First-principles data

[DFT-r2SCAN] ZnGeAsP (R3m): molar heat capacity at constant volume at 50 K = 25.6 J/(mol K), molar heat capacity at constant volume at 100 K = 54.4 J/(mol K), molar heat capacity at constant volume at 200 K = 81.6 J/(mol K), molar heat capacity at constant volume at 298 K = 90.4 J/(mol K), molar heat capacity at constant volume at 600 K = 97.2 J/(mol K), molar heat capacity at constant volume at 1000 K = 98.8 J/(mol K)
[DFT-r2SCAN] CaMgO2 (Pmmn): molar heat capacity at constant volume at 50 K = 5.2 J/(mol K), molar heat capacity at constant volume at 100 K = 27.2 J/(mol K), molar heat capacity at constant volume at 200 K = 63.6 J/(mol K), molar heat capacity at constant volume at 298 K = 80.0 J/(mol K), molar heat capacity at constant volume at 600 K = 94.0 J/(mol K), molar heat capacity at constant volume at 1000 K = 97.6 J/(mol K)
[DFT-r2SCAN] Cr2TiS4 (C2/m): molar heat capacity at constant volume at 50 K = 19.6 J/(mol K), molar heat capacity at constant volume at 100 K = 74.2 J/(mol K), molar heat capacity at constant volume at 200 K = 135.1 J/(mol K), molar heat capacity at constant volume at 298 K = 154.7 J/(mol K), molar heat capacity at constant volume at 600 K = 169.4 J/(mol K), molar heat capacity at constant volume at 1000 K = 172.9 J/(mol K)
[DFT-r2SCAN] KMn(CN)3 (P21/c): molar heat capacity at constant volume at 50 K = 37.6 J/(mol K), molar heat capacity at constant volume at 100 K = 76.0 J/(mol K), molar heat capacity at constant volume at 200 K = 122.4 J/(mol K), molar heat capacity at constant volume at 298 K = 145.6 J/(mol K), molar heat capacity at constant volume at 600 K = 170.4 J/(mol K), molar heat capacity at constant volume at 1000 K = 184.0 J/(mol K)
[r²SCAN+rVV10] Cs2NaBi (P63/mmc): molar heat capacity at constant volume at 50 K = 72.0 J/(mol K), molar heat capacity at constant volume at 100 K = 90.8 J/(mol K), molar heat capacity at constant volume at 200 K = 97.2 J/(mol K), molar heat capacity at constant volume at 298 K = 98.8 J/(mol K), molar heat capacity at constant volume at 600 K = 99.6 J/(mol K), molar heat capacity at constant volume at 1000 K = 99.6 J/(mol K)
[r²SCAN+U] In2CrF6 (P-1): molar heat capacity at constant volume at 50 K = 49.5 J/(mol K), molar heat capacity at constant volume at 100 K = 107.1 J/(mol K), molar heat capacity at constant volume at 200 K = 171.9 J/(mol K), molar heat capacity at constant volume at 298 K = 196.2 J/(mol K), molar heat capacity at constant volume at 600 K = 216.9 J/(mol K), molar heat capacity at constant volume at 1000 K = 221.4 J/(mol K)
[DFT-r2SCAN] Fe2Se3S (Pm): molar heat capacity at constant volume at 50 K = 15.6 J/(mol K), molar heat capacity at constant volume at 100 K = 63.6 J/(mol K), molar heat capacity at constant volume at 200 K = 115.8 J/(mol K), molar heat capacity at constant volume at 298 K = 132.6 J/(mol K), molar heat capacity at constant volume at 600 K = 145.2 J/(mol K), molar heat capacity at constant volume at 1000 K = 148.2 J/(mol K)
[r²SCAN+rVV10] K2NaInP2 (Ibam): molar heat capacity at constant volume at 50 K = 50.4 J/(mol K), molar heat capacity at constant volume at 100 K = 100.2 J/(mol K), molar heat capacity at constant volume at 200 K = 133.2 J/(mol K), molar heat capacity at constant volume at 298 K = 141.6 J/(mol K), molar heat capacity at constant volume at 600 K = 147.6 J/(mol K), molar heat capacity at constant volume at 1000 K = 148.8 J/(mol K)
[r²SCAN+rVV10] TeSe2 (C2): molar heat capacity at constant volume at 50 K = 36.3 J/(mol K), molar heat capacity at constant volume at 100 K = 58.5 J/(mol K), molar heat capacity at constant volume at 200 K = 69.9 J/(mol K), molar heat capacity at constant volume at 298 K = 72.6 J/(mol K), molar heat capacity at constant volume at 600 K = 74.1 J/(mol K), molar heat capacity at constant volume at 1000 K = 74.7 J/(mol K)
[DFT-r2SCAN] orthorhombic YF3 (Pnma): molar heat capacity at constant volume at 50 K = 10.4 J/(mol K), molar heat capacity at constant volume at 100 K = 37.6 J/(mol K), molar heat capacity at constant volume at 200 K = 72.0 J/(mol K), molar heat capacity at constant volume at 298 K = 85.2 J/(mol K), molar heat capacity at constant volume at 600 K = 95.6 J/(mol K), molar heat capacity at constant volume at 1000 K = 98.4 J/(mol K) [measured: heat capacity 22.759 cal/(mol K) (orthorhombic, 298 K)]
[r²SCAN+rVV10] La2ZnS4 (Pnma): molar heat capacity at constant volume at 50 K = 51.8 J/(mol K), molar heat capacity at constant volume at 100 K = 105.7 J/(mol K), molar heat capacity at constant volume at 200 K = 149.8 J/(mol K), molar heat capacity at constant volume at 298 K = 162.4 J/(mol K), molar heat capacity at constant volume at 600 K = 171.5 J/(mol K), molar heat capacity at constant volume at 1000 K = 173.6 J/(mol K)
[r²SCAN+U] MgNiO3 (R-3): molar heat capacity at constant volume at 50 K = 4.0 J/(mol K), molar heat capacity at constant volume at 100 K = 20.5 J/(mol K), molar heat capacity at constant volume at 200 K = 60.5 J/(mol K), molar heat capacity at constant volume at 298 K = 85.5 J/(mol K), molar heat capacity at constant volume at 600 K = 112.5 J/(mol K), molar heat capacity at constant volume at 1000 K = 120.0 J/(mol K)
[r²SCAN+U] Ba2MnNbO6 (I4/mmm): molar heat capacity at constant volume at 50 K = 37 J/(mol K), molar heat capacity at constant volume at 100 K = 95 J/(mol K), molar heat capacity at constant volume at 200 K = 169 J/(mol K), molar heat capacity at constant volume at 298 K = 204 J/(mol K), molar heat capacity at constant volume at 600 K = 236 J/(mol K), molar heat capacity at constant volume at 1000 K = 244 J/(mol K)
[DFT-r2SCAN] AgBiW2O8 (I-4): molar heat capacity at constant volume at 50 K = 73 J/(mol K), molar heat capacity at constant volume at 100 K = 132 J/(mol K), molar heat capacity at constant volume at 200 K = 197 J/(mol K), molar heat capacity at constant volume at 298 K = 233 J/(mol K), molar heat capacity at constant volume at 600 K = 276 J/(mol K), molar heat capacity at constant volume at 1000 K = 290 J/(mol K)
[DFT-r2SCAN] half-Heusler ErNiSb (F-43m): molar heat capacity at constant volume at 50 K = 24.6 J/(mol K), molar heat capacity at constant volume at 100 K = 53.1 J/(mol K), molar heat capacity at constant volume at 200 K = 68.4 J/(mol K), molar heat capacity at constant volume at 298 K = 71.7 J/(mol K), molar heat capacity at constant volume at 600 K = 74.1 J/(mol K), molar heat capacity at constant volume at 1000 K = 74.7 J/(mol K)
[r²SCAN+U] Co2(TeO3)F2 (Pnma): molar heat capacity at constant volume at 50 K = 27.2 J/(mol K), molar heat capacity at constant volume at 100 K = 77.6 J/(mol K), molar heat capacity at constant volume at 200 K = 136.8 J/(mol K), molar heat capacity at constant volume at 298 K = 163.2 J/(mol K), molar heat capacity at constant volume at 600 K = 188.0 J/(mol K), molar heat capacity at constant volume at 1000 K = 195.2 J/(mol K)
[DFT-r2SCAN] CuMg14AlO16 (P4/mmm): molar heat capacity at constant volume at 50 K = 29 J/(mol K), molar heat capacity at constant volume at 100 K = 154 J/(mol K), molar heat capacity at constant volume at 200 K = 438 J/(mol K), molar heat capacity at constant volume at 298 K = 592 J/(mol K), molar heat capacity at constant volume at 600 K = 736 J/(mol K), molar heat capacity at constant volume at 1000 K = 774 J/(mol K)
[r²SCAN+rVV10] Sr3SeS2 (P-3m1): molar heat capacity at constant volume at 50 K = 48.6 J/(mol K), molar heat capacity at constant volume at 100 K = 103.2 J/(mol K), molar heat capacity at constant volume at 200 K = 135.0 J/(mol K), molar heat capacity at constant volume at 298 K = 142.8 J/(mol K), molar heat capacity at constant volume at 600 K = 147.6 J/(mol K), molar heat capacity at constant volume at 1000 K = 148.8 J/(mol K)
[r²SCAN+rVV10] NbS3-I (P-1): molar heat capacity at constant volume at 50 K = 13.6 J/(mol K), molar heat capacity at constant volume at 100 K = 40.4 J/(mol K), molar heat capacity at constant volume at 200 K = 72.8 J/(mol K), molar heat capacity at constant volume at 298 K = 85.6 J/(mol K), molar heat capacity at constant volume at 600 K = 95.6 J/(mol K), molar heat capacity at constant volume at 1000 K = 98.4 J/(mol K)
[DFT-r2SCAN] SrGaTaO5 (C2/c): molar heat capacity at constant volume at 50 K = 28.0 J/(mol K), molar heat capacity at constant volume at 100 K = 68.8 J/(mol K), molar heat capacity at constant volume at 200 K = 124.8 J/(mol K), molar heat capacity at constant volume at 298 K = 153.6 J/(mol K), molar heat capacity at constant volume at 600 K = 184.8 J/(mol K), molar heat capacity at constant volume at 1000 K = 193.6 J/(mol K)
[DFT-r2SCAN] Ag2NiCr3Se8 (R-3m): molar heat capacity at constant volume at 50 K = 108 J/(mol K), molar heat capacity at constant volume at 100 K = 227 J/(mol K), molar heat capacity at constant volume at 200 K = 308 J/(mol K), molar heat capacity at constant volume at 298 K = 329 J/(mol K), molar heat capacity at constant volume at 600 K = 344 J/(mol K), molar heat capacity at constant volume at 1000 K = 347 J/(mol K)
[DFT-r2SCAN] SrMnOSe (P21/m): molar heat capacity at constant volume at 50 K = 29.6 J/(mol K), molar heat capacity at constant volume at 100 K = 58.0 J/(mol K), molar heat capacity at constant volume at 200 K = 81.2 J/(mol K), molar heat capacity at constant volume at 298 K = 89.6 J/(mol K), molar heat capacity at constant volume at 600 K = 96.8 J/(mol K), molar heat capacity at constant volume at 1000 K = 98.8 J/(mol K)
[r²SCAN+rVV10] Mg2P2Se6 (R-3): molar heat capacity at constant volume at 50 K = 71 J/(mol K), molar heat capacity at constant volume at 100 K = 142 J/(mol K), molar heat capacity at constant volume at 200 K = 203 J/(mol K), molar heat capacity at constant volume at 298 K = 225 J/(mol K), molar heat capacity at constant volume at 600 K = 243 J/(mol K), molar heat capacity at constant volume at 1000 K = 247 J/(mol K)
[DFT-r2SCAN] CuAlTeS (Cc): molar heat capacity at constant volume at 50 K = 29.2 J/(mol K), molar heat capacity at constant volume at 100 K = 56.4 J/(mol K), molar heat capacity at constant volume at 200 K = 81.6 J/(mol K), molar heat capacity at constant volume at 298 K = 90.4 J/(mol K), molar heat capacity at constant volume at 600 K = 97.2 J/(mol K), molar heat capacity at constant volume at 1000 K = 98.8 J/(mol K)